{"formula": "La₂O₂Se", "sg": "No. 164", "case": "Tm on the La site (TmLa)", "xc": "r2SCAN with HSE06 band edges", "remark": "4f levels left out", "transition level above valence band (+1/0) [eV]": 0.16, "transition level below conduction band (+1/0) [eV]": 3.22, "transition level above valence band (0/-1) [eV]": 3.08, "transition level below conduction band (0/-1) [eV]": 0.30}
{"formula": "β-CuSCN", "sg": "No. 186", "case": "O on the N site (ON)", "xc": "r2SCAN with HSE06 band edges", "transition level above valence band (0/-1) [eV]": 1.55, "transition level below conduction band (0/-1) [eV]": 1.65}
{"formula": "Cu₆SnWSe₈", "sg": "No. 216", "case": "Al on the Sn site (AlSn)", "xc": "HSE06", "transition level above valence band (0/-1) [eV]": 0.14, "transition level below conduction band (0/-1) [eV]": 0.91}
{"formula": "AgCu2PS4", "sg": "I-42m", "case": "S vacancy", "xc": "r2SCAN with HSE06 band edges", "transition level above valence band (0/-2) [eV]": 2.04, "transition level below conduction band (0/-2) [eV]": 0.49}